[r²SCAN] Cu2 Ir1 Ni1 Sc4 (R-3m): plasma energy = 4.60 eV, root-mean-square Fermi velocity = 4.89 ×10⁵ m/s, ρ_0λ product = 12.0 ×10⁻¹⁶ Ω m², min. plasma freq. = 4.52 eV, plasma frequency along the direction where it is highest = 4.75 eV, ρ_0λ along the best axis = 11.4 ×10⁻¹⁶ Ω m²
[r²SCAN] C4 Hf3 Mo1 (R-3m): free-carrier plasma energy without interband screening = 2.80 eV, energy of the lowest plasmon mode = 22.09 eV, absorptance averaged over the solar spectrum in the opaque limit = 47 %, T_lum (film thickness 10 nm) = 34 %, width of the hyperbolic region = 0.00 eV, average interband contribution to Im(ε) in the 800–2500 nm range = 36
[r²SCAN] Sr10RhRu4O20 (I4/m): V/N = 14 Å3/atom
[rMS-RPBEl] Rh3 Ti2 (I4/mmm), (001) surface plane, film 14.9 angstroms in thickness (remark: doubtful: it includes the strain energy of another functional's geometry): surface energy γ = 1.7 J/m^2
[r²SCAN] Al1 Cu6 Hf1 (Pmm2): shear elastic modulus = 30.1 GPa, E-modulus = 84.7 GPa, Poisson coefficient = 0.41, mass density = 9.37 g cm⁻³, bulk modulus = 151 GPa, elastic anisotropy index Aᵁ = 6.0
[r²SCAN] ordered Ti3In0.5Ga0.5 (P-6m2): enthalpy of formation = -0.2 eV atom⁻¹
[revPBE0] BaP3 (P21/c): strong-absorption edge at α = 10 × 10⁴ cm⁻¹ = 3.188 eV, reflectance (589 nm) = 24.96 %, RI at 589 nm = 2.997, extinction coefficient at 589 nm = 0.000, RI at 193 nm = 2.310, extinction coefficient at 193 nm = 1.895
[r2SCAN+rVV10] InTe (R3m): mean In Bader volume = 27.6 Å3, mean Te Bader volume = 43.9 Å3